Within r2SCAN, ScFe6Ga6 in P6/mmm, #191 is found to have a D_calc of 7.34 g/cc, an atomization energy per atom of 4.03 eV/atom and a density of states at the Fermi energy of 0.38 per eV per atom. ω-Ti (sheared by +0.75% between the [11-20] and [0001] axes) was studied in EAM (force field), where its energy difference ΔE with respect to the unstrained lattice equals 0.048 meV/atom and its shearing stress equals 0.113 GPa.